DFT results

## a-ZrHfAlSiO<sub>x</sub>N<sub>y</sub> (Zr:Hf:Al:Si = 36:23:22:19, O:N = 63:37)
r2SCAN+rVV10 results
remark: a learned potential made the glass
density: 5.615 g/cm3
Young modulus: 146.125 GPa
average cation coordination: 5.203
mean nearest-neighbour bond distance: 2.025 Å
formation energy: -2.664 eV per atom

## Ca<sub>2</sub>MgRh<sub>4</sub>P<sub>3</sub> (space group P-4m2, tetragonal)
r2SCAN meta-GGA results
4d orbital population per Rh atom (occupied states): 8.5
centre of gravity of the occupied Rh 4d states with respect to the Fermi energy: -2.95 eV
3p orbital population per P atom (occupied states): 3.8
centre of gravity of the occupied P 3p states with respect to the Fermi energy: -4.48 eV

## KLiS<sub>2</sub>O<sub>7</sub> (space group P-1, triclinic)
DD-r2SCANH results
computed electronic band gap: 10.7 eV

## La<sub>2</sub>Rh<sub>5</sub>P<sub>2</sub> (space group P4/mmm, tetragonal)
r2SCAN meta-GGA results
ε<sub>2</sub>^inter(3 eV): 10
ε<sub>2</sub>^inter(5 eV): 7.8

## Na<sub>5</sub>V<sub>2</sub>N<sub>5</sub> (space group C2/m, monoclinic)
r2SCAN shifted to the HSE06 gap results
computed absorption onset relative to the band gap: 0.35 eV
direct absorption onset at α = 10 μm⁻¹: 2.97 eV
α<sub>direct</sub> at λ = 589 nm: 0.00 per μm
theoretical maximum power conversion efficiency of a 0.5 μm thick solar cell from direct absorption: 5.0 %

## TiV<sub>8</sub>Mo<sub>3</sub> (space group P3m1, trigonal)
r2SCAN meta-GGA results
remark: metallic, and in good metals electrons carry most of the heat
B/G: 2.90
v<sub>l</sub>: 6.50 km s⁻¹
transverse sound velocity: 3.16 km s⁻¹
average speed of sound: 3.55 km s⁻¹
Debye temperature: 436 K
theoretical minimum κ<sub>L</sub>: 1.2 W m-1 K-1

## K2NiF4-type Sr<sub>2</sub>SnO<sub>4</sub> (space group I4/mmm, tetragonal), interstitial hydrogen (H<sub>i</sub>), at the chemical potential limit most favorable to the defect
r2SCAN with HSE06 band edges results
E<sub>f</sub>(q = +1, E<sub>F</sub> = E<sub>VBM</sub>): -1.76 eV
E<sub>f</sub>(q = -1, E<sub>F</sub> = E<sub>VBM</sub>): 5.04 eV

## Ba<sub>2</sub>CaOsO<sub>6</sub> (space group Fm-3m, cubic)
r2SCAN meta-GGA results
largest local moment: 0.90 μ_B
magnetisation μ<sub>0M</sub>: 0.16 T
absolute value of the spin polarization at E<sub>F</sub>: 100 %
energy change from FM to the most stable non-FM ordering: 5 meV per magnetic atom

## Pnnm RuSb2(110) on P63/mmc MoSe2(0001), fit 2
r2SCAN+rVV10 with HSE06 band edges results
valence band discontinuity ΔE<sub>v</sub> (positive if higher in RuSb<sub>2</sub>): 0.377 eV
conduction band discontinuity ΔE<sub>c</sub> (positive if higher in RuSb<sub>2</sub>): -0.503 eV

## Ni<sub>2</sub>Se<sub>3</sub>O<sub>8</sub> (space group C2/c, monoclinic)
r2SCAN+U results
volume: 14 Å3/atom

## a-In<sub>0.92</sub>Mg<sub>0.08</sub>O<sub>1.46</sub>
r2SCAN+rVV10 results
remark: a learned potential made the glass
Cahill-Pohl minimum thermal conductivity at room temperature: 0.91 W m-1 K-1
Cahill-Pohl lower limit to the thermal conductivity at high T: 1.0 W m-1 K-1
longitudinal sound speed c<sub>L</sub>: 5.10 km s⁻¹
shear wave speed: 2.53 km s⁻¹

## Na3UI2Br6 (space group C2/m)
HSE06 hybrid DFT results
size of the largest magnetic moment inside any uranium atomic sphere: 1.20 μ_B

## Sb<sub>4</sub>N<sub>6</sub>O (space group Pnnm, orthorhombic)
HSE06 hybrid DFT results
formation enthalpy: 0.7 eV per atom

## VRh<sub>2</sub>Pt (space group P4/mmm, tetragonal)
PET-OMAD-S (machine-learned potential) results
volume: 14 Å3/atom

## BaCu<sub>2</sub>Sn<sub>2</sub> (space group C2/m, monoclinic)
r2SCAN meta-GGA results
ε<sub>1</sub> at 633 nm: 6.5
Im(ε) at 633 nm: 16

## Nb3Fe8Ni (space group R3m)
r2SCAN meta-GGA results
magnetisation μ<sub>0M</sub>: 1.22 T
spin polarization of the density of states at the Fermi level: -4 %

## ScAlN<sub>2</sub> (space group P4/mmm, tetragonal), ε<sub>biax</sub> = +2.4% in the (001) plane
r2SCAN meta-GGA results
ε<sub>zz</sub> (z normal to the (001) plane): -1.537 %

## Cs<sub>2</sub>RbScBr<sub>6</sub> (space group Pmmn, orthorhombic)
r2SCAN+rVV10 shifted to the HSE06 gap results
direct absorption onset at α = 1 μm⁻¹: 4.88 eV
computed absorption onset relative to the band gap: 0.16 eV
direct absorption onset at α = 10 μm⁻¹: 5.01 eV
α<sub>direct</sub> at λ = 589 nm: 0.00 per μm
theoretical maximum power conversion efficiency of a 0.5 μm thick solar cell from direct absorption: 0.0 %

## TiW(100) [bcc (100)]/YSe(100) stack
r2SCAN+rVV10 results
work of separation: 1.69 J/m²
smallest cross-interface atomic separation: 2.59 Å
contact potential difference Φ(TiW) − Φ(YSe): 1.05 eV

## MgRuIn<sub>2</sub> (space group Cmcm, orthorhombic)
r2SCAN meta-GGA results
free-carrier plasma energy without interband screening: 2.66 eV
smallest principal value of unscreened ħω_p: 2.03 eV
lowest plasmon energy: 13.45 eV
plasmonic figure of merit −ε′/ε″ at 633 nm: 0.05
solar energy absorption of an opaque layer: 44 %
daylight transmission at 10 nm thickness: 32 %

## Hf2MnCo3 (space group P63/mmc), Sc substituting for Hf, 1 in 12
PBEsol+DMFT results
remark: not the ground state
largest lasting magnetic moment of any d shell in the paramagnetic regime: 1.111 μ_B
largest instantaneous d-shell magnetic moment: 2.305 μ_B

## ZrCoAl<sub>4</sub> (space group Pmma, orthorhombic)
r2SCAN meta-GGA results
resistivity–mean free path product along the worst axis: 35.0 ×10⁻¹⁶ Ω m²

## Ba<sub>4</sub>PdO<sub>6</sub> (space group R-3c, rhombohedral)
Boltzmann equation in the hybrid HSE06 results
HSE06 BTE fraction of phonon thermal conductivity arising from intermode tunneling at room temperature: 12.42 %
max/min LTC anisotropy at room temperature (DFT-HSE06 + BTE): 1.24
LTC in the most thermally resistive direction at room temperature from the phonon Boltzmann equation at the HSE06 level: 2.48 W m-1 K-1
mode-averaged relative phonon linewidth ⟨Γ/ω⟩ (HSE06 + BTE, 300 K): 2.41 %
average lattice thermal conductivity at room temperature (HSE06): 2.68 W m-1 K-1

## ScCu<sub>4</sub>Ga<sub>2</sub> (space group R-3m, rhombohedral)
r2SCAN meta-GGA results
3d orbital population per Sc atom (occupied states): 1.9
centre of gravity of the occupied Sc 3d states with respect to the Fermi energy: -1.82 eV
3d orbital population per Cu atom (occupied states): 9.7
centre of gravity of the occupied Cu 3d states with respect to the Fermi energy: -3.32 eV
4s orbital population per Ga atom (occupied states): 1.4
centre of gravity of the occupied Ga 4s states with respect to the Fermi energy: -6.84 eV